Computed values

[r2SCAN] Ag2SrS2(0001) slab (#164), terminated by Ag over S, from the bulk band edges: surface ionization potential (IP) = 5.04 eV
[r2SCAN] Sm3WO9B (#173), T = 300 K: κ_L along a in a single 100 nm grain = 2.1 W m-1 K-1, lattice thermal conductivity along the b axis within a single 100 nm grain = 2.1 W m-1 K-1, lattice thermal conductivity along the c axis within a single 100 nm grain = 2.4 W m-1 K-1
[r2SCAN] CaAg3O13P3 (#11): avg. Bader charge (Ag) = 1.32 e, avg. Bader charge (Ca) = 1.69 e, avg. Bader charge (P) = 3.86 e, avg. Bader charge (O) = -1.32 e
[PBEsol] BiSnTi4N2 (#187), As substitutional on Bi, 1/4 substitution: density of states N(E) averaged over approximately E_F ± 0.4 eV = 0.575 states/eV per atom
[r2SCAN] Ga5ZnCo4 (#123): volume per atom = 12.4 Å3/atom
[r2SCAN + SOC] LaSe2 (lanthanum diselenide) (#14) (remark: The undoped crystal's own electrons and holes change the coefficient by 10 μV/K or more up to 10¹⁸ per cm³ at 600 K and up to 10¹⁹ at 900 K, and the second set's often at heavier doping and lower temperature too. Those values hang on the gap, and on giving electrons and holes the same relaxation time. r2SCAN usually makes a gap too narrow. HSE06 gives these bands a gap of 0.66 eV): intrinsic σ/τ along the most conductive axis at room temperature = 0.00069 ×10¹⁸ per Ω m s, intrinsic σ/τ along the most conductive axis at 600 K = 0.17 ×10¹⁸ per Ω m s, intrinsic σ/τ along the most conductive axis at 900 K = 1.3 ×10¹⁸ per Ω m s, electrical conductivity divided by relaxation time (undoped, second-best conducting axis, 300 K) = 0.00045 ×10¹⁸ per Ω m s, electrical conductivity divided by relaxation time (undoped, second-best conducting axis, 600 K) = 0.11 ×10¹⁸ per Ω m s, electrical conductivity divided by relaxation time (undoped, second-best conducting axis, 900 K) = 0.83 ×10¹⁸ per Ω m s
[HSE06 + SOC] SnSrP (#129), electron transport: S (900 K, doping 1e+20 cm⁻³) = -7 μV K⁻¹
[r2SCAN] Ir3Bi on amorphous HfO2 (remark: a learned potential made the glass): work function of the metal surface exposed by separating the interface = 3.86 eV, work of separation W_sep without relaxation = 0.231 J m⁻²
[r2SCAN+rVV10 with HSE06 band edges] Tl3VSe4 (I-43m), Ce on Tl's site, in the growth that favours it most: defect formation energy with E_F halfway between the VBM and CBM = 1.34 eV
[r2SCAN] Pt12Mg3Si (#123): asymmetry parameter of the electric field gradient at Si = 0.00
[r2SCAN] Al2CuNi (#160): (ρλ)_c = 10.88 10⁻¹⁶ Ω m²
[r2SCAN] MoNb (#227): volume per atom = 16.6 Å3/atom
[HSE06+D3(BJ)] CCl3F3Ge (C2/m), on the lattice of CCl3F3Si: calculated smallest direct gap = 6.244 eV
[r2SCAN with HSE06 band edges] PdCaP2O7 (#74), Cl substitutional on O, Wyckoff site 16j, x = 0.22, y = 0.14, z = 0.44, optimal growth conditions for forming the defect: defect formation energy with E_F halfway between the VBM and CBM = 3.09 eV
[r2SCAN] InNi2Hf2Sb (#122): in-plane (ab) electron effective mass = 0.54 m_e, c-axis electron effective mass = 0.61 m_e
[PBEsol] ReMoSe4, nanosheet, uniaxially strained by -0.5% along a shortest lattice vector: work function Φ = 4.36 eV
[r2SCAN] LaSc2Ag (P4/mmm): interband part of Im ε(ω) at a photon energy of 3 eV = 7.9, interband part of Im ε(ω) at a photon energy of 5 eV = 4.8
[HSE06 + SOC] Sr5Ga6O14 (P21/c), electrons: largest ratio of power factor to scattering time at room temperature = 2.5 ×10¹⁰ W/(m K² s), largest ratio of power factor to scattering time at 600 K = 7.0 ×10¹⁰ W/(m K² s), largest ratio of power factor to scattering time at 900 K = 13 ×10¹⁰ W/(m K² s)
[r2SCAN+rVV10] Ga4MnMgSe8 (#81), T = 600 K: phonon thermal conductivity = 2.8 W m-1 K-1, lattice thermal conductivity without isotope scattering = 2.8 W m-1 K-1, polycrystalline lattice thermal conductivity (100 nm grain size) = 1.9 W m-1 K-1, thermal diffusivity α (lattice only) = 1.7 mm²/s, C_V = 1.64 MJ/(m³ K), C_v-weighted anharmonic phonon linewidth as % of frequency = 2.1
[r2SCAN + SOC] (NH4)2SiF6 (P63mc): magnitude of the valence-band spin splitting = 0.00 meV, conduction-band spin splitting Δ_c = 0.00 meV
[r2SCAN] Ca8P5Cl (#82): average second-order on-site IFC of Ca atoms = 78 N/m, average second-order on-site IFC of P atoms = 97 N/m, average second-order on-site IFC of Cl atoms = 35 N/m
[r2SCAN with HSE06 band edges] niobium iron antimonide half-Heusler, Sb vacancy: (−/0) thermodynamic transition level above the valence band edge = 0.71 eV, (−/0) thermodynamic transition level below the conduction band edge = 0.56 eV, (2−/−) thermodynamic transition level above the valence band edge = 0.82 eV, (2−/−) thermodynamic transition level below the conduction band edge = 0.45 eV, (3−/2−) thermodynamic transition level above the valence band edge = 0.92 eV, (3−/2−) thermodynamic transition level below the conduction band edge = 0.34 eV
[HSE06] Cu2Cd0.25Zn0.75GeSe4 (#121), random-alloy phase: calculated electronic band gap E_g with SOC included = 0.77 eV, calculated bandgap bowing coefficient b = -0.02 eV
[r2SCAN] ZnCdO2 (#33): elastic stiffness C11 = 163 GPa, elastic stiffness C12 = 119 GPa, elastic stiffness C13 = 101 GPa, elastic stiffness C22 = 170 GPa, elastic stiffness C23 = 109 GPa, elastic stiffness C33 = 160 GPa